rev-vdW-DF2 run on BaSrLaRuO6 in R3, #146 (remark: not the ground state) finished: total spin moment per formula unit = 3.0 μB
r2SCAN+U run on HfV4O6 in C2, #5 finished: magnetic moment = 0.00 μB/formula unit
HSE06 run on MnFe5CoGe in P2/m (remark: another spin order may be lower) finished: total spin moment = 19.80 μB/formula unit
HSE06 run on Ag2BeGeS4 in I-42m, #121 finished: magnetic moment per formula unit = 0.00 μB
r2SCAN run on Ti4Zn3Al in Pmmm, #47 finished: total magnetic moment per formula unit = 0.00 μB
HSE06 run on NaNbS2 in P6_3/mmc, #194 finished: net magnetic moment = 0.00 μB per formula unit
r2SCAN run on CsThPS in Pnma finished: total magnetic moment = 0.00 μB per formula unit
r2SCAN run on Lu7Y2Cu6 in I4/mmm finished: magnetic moment = 0.00 μB/formula unit
HSE06 run on KErO2 in R-3m, #166 (remark: other calculations of this phase find no net moment) finished: net magnetic moment = 3.0 μB per formula unit
r2SCAN run on ScOsGa2 in Pm-3m, #221 finished: magnetic moment per formula unit = 0.67 μB
r2SCAN run on AlHf6O9N3 in R3, #146 finished: total magnetic moment = 0.00 μB/formula unit
HSE06 run on ZnZrNb2O8 in P2, #3 finished: magnetic moment per formula unit = 0.00 μB
r2SCAN run on Os2Ir in Cmcm, #63 finished: total magnetic moment per formula unit = 0.00 μB
r2SCAN run on U3FePt2Ga3 in P-6, #174 (remark: doubtful; another spin order may be lower) finished: net moment = 5.43 μB/formula unit
r2SCAN+rVV10 run on BeTiN2 in P3m1 finished: magnetic moment = 0.00 μB/formula unit
r2SCAN+rVV10 run on antifluorite dipotassium hexachloropalladate finished: magnetic moment = 0.00 μB/formula unit
r2SCAN+U run on Mn12O5F19 in P1, #1 finished: total spin moment = 55.00 μB/formula unit
PBEsol run on Co3Fe in Pm-3m finished: magnetic moment = 7.28 μB per formula unit
r2SCAN run on yttrium scandium gallium garnet (Y3Sc2Ga3O12) finished: net moment per formula unit = 0.00 μB
r2SCAN run on In30SnMoO32 in P4mm, #99 finished: total magnetic moment = 0.00 μB/formula unit
HISS run on CoPt2 in C2/m, #12 finished: net magnetic moment = 3.07 μB/formula unit
r2SCAN+D4 run on NbCo3 in P6_3mc, #186 finished: total magnetic moment per formula unit = 4.81 μB
HSE06 run on AcNbO4 in Pnma finished: net moment = 0.00 μB/formula unit
PBEsol+SOC run on Ni7Zn in Fm-3m finished: magnetic moment = 3.14 μB per formula unit
r2SCAN run on BaTeO3 (barium tellurite) in Ama2, #40 finished: total magnetic moment per formula unit = 0.00 μB
r2SCAN run on Lu5FeAg4 in P4/mmm, #123 (remark: another spin order may be lower) finished: total magnetic moment per formula unit = 1.30 μB
HSE06 run on Sm2ZnAl in P4/mmm, #123 (remark: another spin order may be lower) finished: net magnetic moment = 10.94 μB per formula unit
r2SCAN+rVV10 run on Zr4PSe5 in C2/m, #12 finished: total magnetic moment = 0.00 μB per formula unit
r2SCAN+rVV10 run on Nb5S6F6 in C2/c, #15 (remark: the magnetic order is undecided) finished: net moment = 1.00 μB/formula unit
r2SCAN run on Ca3Cd2 in P4/mbm finished: total spin moment per formula unit = 0.00 μB
r2SCAN run on LaHf4Mo2 in C2/m finished: total spin moment per formula unit = 0.00 μB
r2SCAN+rVV10 run on GeAsTe3 in P2_1/m, #11 finished: total magnetic moment per formula unit = 0.00 μB